Calculated properties

DD-RSH-CAM+SOC run on Br1 H1 Hf1 Te1 (R3m, rhombohedral) finished: computed Eg = 2.01 eV
MS-PBEl run on Co9 Ti2 W1 (R3m, rhombohedral), Ti_Co⁰ defect (site 2 of 3), 36-atom simulation cell finished: average DOS within approximately ±0.4 eV of the Fermi level = 0.783 states/eV per atom
DFT (r2SCAN) run on Cu1 Sc3 Zn3 (Imm2, orthorhombic) finished: occupation n_3d per Sc atom = 2.0, occupied Sc 3d band center relative to the Fermi level = -1.46 eV, occupation n_3d per Cu atom = 9.7, occupied Cu 3d band center relative to the Fermi level = -3.30 eV, occupation n_3d per Zn atom = 9.9, occupied Zn 3d band center relative to the Fermi level = -7.25 eV
r2SCAN+rVV10 run on amorphous In11Sn7Se82 (remark: a learned potential made the glass) finished: harmonic phonon specific heat at 100 K = 0.215 kJ/(kg K), harmonic phonon specific heat at 150 K = 0.250 kJ/(kg K), harmonic phonon specific heat at 200 K = 0.266 kJ/(kg K), harmonic phonon specific heat at 250 K = 0.274 kJ/(kg K), harmonic phonon specific heat at 300 K = 0.279 kJ/(kg K), harmonic phonon specific heat at 400 K = 0.284 kJ/(kg K)